DFT results

Nb5MoRu4 (P4/mmm) by r²SCAN => average volume per atom 16.0 Å3/atom